DFT results

[PBE] CsAlSnSe3 in Cmc21: total magnetic moment per formula unit = 0.00 μB
[HSE06] RbNbB2O6 in Pmn21: magnetic moment per formula unit = 0.00 μB
[B3LYP] terbium titanate in C2/m (remark: 4f moments left out): total magnetic moment = 0.00 μB per formula unit
[PBEsol] dititanium nitride in Pbcn: magnetic moment per formula unit = 0.00 μB
[r2SCAN] CrBAsO in Pmc21: net moment per formula unit = 0.00 μB
[r2SCAN] BiI2Br in Imm2: magnetic moment = 0.00 μB per formula unit
[r2SCAN+SOC] ScMnNS in P4/mmm (remark: another spin order may be lower): magnetic moment = 4.51 μB/formula unit
[MS-B86bl] Fe4Ni2GaPb in P-4m2 (remark: another spin order may be lower): magnetic moment = 10.19 μB/formula unit
[r2SCAN] Co2C in Pnnm: net magnetic moment = 0.00 μB/formula unit
[PW91] dimanganese trioxide in Cmcm (remark: other calculations of this phase find no net moment): magnetic moment = 7.07 μB per formula unit
[r2SCAN] CuMnFeO4 in Imma: magnetic moment per formula unit = 0.00 μB
[WC] D03 Fe3Ga in Fm-3m: total magnetic moment = 6.25 μB per formula unit
[r2SCAN+rVV10] CsAlTe2 in C2/c: total magnetic moment per formula unit = 0.00 μB
[r2SCAN+rVV10] KLiZnS2 in I-4m2: magnetic moment per formula unit = 0.00 μB
[r2SCAN] MgHgGeS4 in I-4: total magnetic moment = 0.00 μB per formula unit
[r2SCAN] KRhSn2S6 in P-31m: total spin moment = 0.00 μB/formula unit
[r2SCAN+rVV10] LiV2F6 in P-31c: total magnetic moment per formula unit = 5.00 μB
[r2SCAN] CsHfZr3As2Te4 in Pm: magnetic moment per formula unit = 0.00 μB
[r2SCAN] CuNiS4 in P21/c: magnetic moment per formula unit = 0.00 μB
[revPBE] spinel cadmium chromite (remark: in its own antiferromagnetic order): magnetic moment per formula unit = 0.00 μB
[r2SCAN+U] CaMoTeO6 in P-421m: magnetic moment = 0.00 μB per formula unit
[r2SCAN+rVV10] thallium(I) triiodide in P-3c1: magnetic moment per formula unit = 0.00 μB
[r2SCAN] MnTcO4 in P21/c: magnetic moment = 0.00 μB/formula unit
[r2SCAN] Ni3Pb2As2 in P-3m1: total spin moment = 0.00 μB/formula unit